DFT results

Task: estimate the r2SCAN with the coupling to phonons result for orthorhombic Y₃C in No. 71.
Answer: r2SCAN electronic specific heat coefficient γ, including any spin-orbit correction 21.10 mJ/(mol K²)

Task: estimate the r2SCAN + SOC result for orthorhombic BiSbTe in No. 62 (remark: The undoped crystal's own electrons and holes change the coefficient by 10 μV/K or more up to 10²⁰ per cm³ at 300 K, up to 10²⁰ at 600 K and up to 10²¹ at 900 K, and the second set's often at heavier doping and lower temperature too. Those values, of which some even have their sign reversed, hang on the overlap, and on giving electrons and holes the same relaxation time. r2SCAN can close a real gap. HSE06 gives these bands no gap).
Answer: intrinsic carrier concentration at 300 K 5.9e+19 cm⁻³, intrinsic carrier concentration at 600 K 1.1e+20 cm⁻³ and intrinsic carrier concentration at 900 K 1.8e+20 cm⁻³

Q: What does DFT-r2SCAN give for a neutral In vacancy in LaInAl in Pnma (24-atom cell)?
A: The electronic DOS in a window of about ±0.4 eV centered on the Fermi energy is 0.662 states/eV per atom.

Task: estimate the HSE06 + SOC result for mobile holes (h⁺) in monoclinic AuTeI in No. 14.
Answer: thermopower at 300 K for a doping level of 1e+18 cm⁻³ 525 uV/K, thermopower at 300 K for a doping level of 1e+19 cm⁻³ 328 uV/K, thermopower at 300 K for a doping level of 1e+20 cm⁻³ 142 uV/K and thermopower at 300 K for a doping level of 1e+21 cm⁻³ 48 uV/K

Q: What does HSE06 + SOC give for mobile holes (h⁺) in monoclinic Ga₇ScN₈ in No. 8?
A: The thermopower at 600 K for a doping level of 1e+18 cm⁻³ is 745 uV/K, the thermopower at 600 K for a doping level of 1e+19 cm⁻³ is 547 uV/K, the thermopower at 600 K for a doping level of 1e+20 cm⁻³ is 351 uV/K and the thermopower at 600 K for a doping level of 1e+21 cm⁻³ is 170 uV/K.

Task: estimate the DFT-r2SCAN result for orthorhombic Mn₂Sr₃N₄ in No. 52.
Answer: ∂Eg/∂p -5.4 meV/GPa, calculated volumetric deformation potential of the energy gap 0.48 eV, calculated volume deformation potential of the minimum direct band gap -0.25 eV, d(log moment)/d(log volume) 0.75 and bulk modulus (K) 88.0 GPa

Task: estimate the r2SCAN+SOC result for CsPbBr2Cl in Cmc21.
Answer: ΔH_mix relative to CsPbBr₃ (Cmcm) and CsPbCl₃ (Cmcm) 4.845 meV atom⁻¹

Q: What does PBE0 give for monoclinic Mo₃K₂O₁₀ in No. 15?
A: The static relative permittivity is 9.9.
In experiments on it, the static permittivity is 5.6 (ceramic, microwave frequency, sintered at 520 °C).

Task: estimate the r2SCAN+U shifted to the HSE06 gap result for monoclinic CrAl₂Li₃O₆ in No. 12.
Answer: lowest photon energy with direct absorption coefficient α_dir ≥ 1 μm⁻¹ 5.95 eV, calculated blueshift of the absorption onset from the bandgap 0.25 eV, lowest photon energy with direct absorption coefficient α_dir ≥ 10 μm⁻¹ 7.05 eV, α_direct at λ = 589 nm 0.00 per μm and theoretical maximum power conversion efficiency of a 0.5 μm thick solar cell from direct absorption 0.0 %

Q: What does r2SCAN+rVV10 shifted to the HSE06 gap give for triclinic C₁₂H₈O₄N₂ in No. 2?
A: The calculated blueshift of the absorption onset from the bandgap is 0.26 eV, the lowest photon energy with direct absorption coefficient α_dir ≥ 10 μm⁻¹ is 3.67 eV, the α_direct at λ = 589 nm is 0.00 per μm and the theoretical maximum power conversion efficiency of a 0.5 μm thick solar cell from direct absorption is 0.8 %.

Task: estimate the r2SCAN+rVV10 result for tetragonal Bi₇AgO₈Cl₈ (110) in No. 99.
Answer: E_surf 0.83 J m-2

Task: estimate the DFT-r2SCAN result for triclinic InAu₈Sb₂ in No. 2.
Answer: minimum Au–Sb interatomic distance 2.69 angstrom and minimum Au–In interatomic distance 2.91 angstrom